First-principles data

DFT (r2SCAN) gives Ba2Rh2Ir2B [Imm2, no. 44] a cell volume V of 282.4 Å³ and a number of atoms in the cell of 14.
DFT (PBEsol) gives NiIr5 [P-6m2, no. 187] a volume of the conventional unit cell (Z = 1) of 81.53 Å³ and a volume per atom of 13.59 Å³.
OFR2 predicts that NbSn2 [I4/mcm, no. 140] has a cell volume V (12 atoms) of 264.3 Å³.
DFT-LDA gives Al5P3Bi2 [R3m] a cell volume V (hexagonal axes, Z = 3) of 714.8 Å³.